r²SCAN run on (101)-oriented L-antimony(III) oxide fluoride surface finished: surface energy γ = 0.15 J/m²